Calculated properties

CaAl2Si2O8 (P21) was studied in r2SCAN meta-GGA, where its Pugh's ratio B/G equals 1.73, its longitudinal acoustic velocity equals 7.12 km s⁻¹, its transverse acoustic velocity equals 4.07 km s⁻¹, its v_m equals 4.52 km s⁻¹, its T_D equals 570 K and its minimum phonon thermal conductivity equals 1.5 W/(m·K). Experiment gives CaAl2Si2O8 (P-1) a Debye temperature of 546 K (298 K, from elastic constants). Experiment gives CaAl2Si2O8 (plagioclase, P-1) a longitudinal speed of sound of 7.29 km/s (polycrystal) and a transverse speed of sound of 3.85 km/s (polycrystal).
Y2CoRu2 (Immm) was studied in DFT (PBEsol) (remark: without LO-TO splitting), where its ω_max(Γ) equals 254 cm⁻¹.
The (110) facet of thorium germanate (ThGeO4) (I4_1/amd) (terminated by 2 O over ThGe, from the bulk band edges) was studied in HSE06 hybrid DFT, where its surface electron affinity χ equals 2.72 eV.
tin(II) fluoride (SnF2) (P4/nmm) (fixed PbF2 cell) was studied in HSE06 hybrid DFT, where its calculated lowest direct bandgap equals 4.320 eV.